DFT results

According to DFT (r2SCAN), Pd9InSb2 in P4/mmm has a field gradient Vzz (In) of 1.06 ×10²¹ V/m², a field gradient's asymmetry (In) of 0.00, a quadrupole coupling size (In) of 19.9 MHz, a highest NQR line (In) of 3.31 MHz, a field gradient Vzz (Sb) of 1.45 ×10²¹ V/m² and a field gradient's asymmetry (Sb) of 0.00.
At the DFT (r2SCAN) level, CsUP3O11 in P21/c shows a field gradient Vzz (Cs) of 7.98 ×10²¹ V/m², a field gradient's asymmetry (Cs) of 0.10, a quadrupole coupling size (Cs) of 0.662 MHz, a highest NQR line (Cs) of 0.142 MHz, a field gradient Vzz (U) of 101 ×10²¹ V/m² and a field gradient's asymmetry (U) of 0.18.
At the DFT (r2SCAN) level, GaP₃Pt₇Sr₂ in I-4m2 shows a field gradient Vzz (Sr) of 1.79 ×10²¹ V/m², a field gradient's asymmetry (Sr) of 0.82, a quadrupole coupling size (Sr) of 13.2 MHz, a highest NQR line (Sr) of 2.08 MHz, a field gradient Vzz (Ga) of -0.52 ×10²¹ V/m² and a field gradient's asymmetry (Ga) of 0.00.
At the DFT (r2SCAN) level, F₄PbRbTl in I4mm shows a field gradient Vzz (Pb) of -3.61 ×10²¹ V/m² and a field gradient's asymmetry (Pb) of 0.00.
According to DFT (r2SCAN), Y2CuGa2 in C2/m has a field gradient Vzz (Cu) of 3.64 ×10²¹ V/m², a field gradient's asymmetry (Cu) of 0.22, a quadrupole coupling size (Cu) of 19.4 MHz and a highest NQR line (Cu) of 9.77 MHz.
According to r²SCAN+U+rVV10, Cl₈FeNa₅ in Cmmm has a field gradient Vzz (Fe) of 2.26 ×10²¹ V/m² and a field gradient's asymmetry (Fe) of 0.02.
According to r²SCAN+U, CoCuF₆Na₂ in P2₁/c has a field gradient Vzz (Na) of -0.65 ×10²¹ V/m², a field gradient's asymmetry (Na) of 0.14, a quadrupole coupling size (Na) of 1.64 MHz, a highest NQR line (Na) of 0.821 MHz, a field gradient Vzz (Cu) of 22.9 ×10²¹ V/m² and a field gradient's asymmetry (Cu) of 0.91.
At the r²SCAN+rVV10 level, BiDyNa₂Se₄ in P2/m shows a field gradient Vzz (Bi) of 4.07 ×10²¹ V/m², a field gradient's asymmetry (Bi) of 0.19, a quadrupole coupling size (Bi) of 41.6 MHz and a highest NQR line (Bi) of 6.91 MHz.
At the r²SCAN+rVV10 level, Cl₆Fr₂RbYb in Fm-3m shows a field gradient Vzz (Cl) of 2.90 ×10²¹ V/m², a field gradient's asymmetry (Cl) of 0.24, a quadrupole coupling size (Cl) of 5.73 MHz and a highest NQR line (Cl) of 2.89 MHz.